DFT results

Task: estimate the DFT-r2SCAN result for Mn2Co3Zn (Cmmm, orthorhombic).
Answer: free-carrier plasma energy without interband screening 4.56 eV, smallest eigenvalue of the unscreened plasma frequency tensor 4.19 eV, lowest plasmon frequency 14.99 eV, fraction of incident sunlight absorbed by an opaque specimen 43 %, fraction of daylight transmitted by a 10-nm-thick film 24 % and width of the photon-energy range with hyperbolic dispersion 0.00 eV

Task: estimate the DFT-r2SCAN result for Ti3Cu (P4/mmm).
Answer: free-carrier plasma energy without interband screening 3.04 eV, smallest eigenvalue of the unscreened plasma frequency tensor 2.77 eV, lowest plasmon frequency 16.48 eV, plasmonic figure of merit −ε′/ε″ at 633 nm 0.56, fraction of incident sunlight absorbed by an opaque specimen 38 % and fraction of daylight transmitted by a 10-nm-thick film 28 %